[DFT-r2SCAN] PtIrSc2 (Fm-3m): volume = 17.1 A^3/atom
[DFT-r2SCAN] CuK6F12 (R-3): average net Bader charge per K atom = 0.90 e, average net Bader charge per Cu atom = 1.75 e, average net Bader charge per F atom = -0.60 e
[DFT-r2SCAN] CuIrScY (F-43m): E_form = -0.63 eV/atom
[DFT-r2SCAN] Hf4IrCu (Cmmm): ε′(633 nm) = 2.7, imaginary permittivity ε″ at 633 nm = 22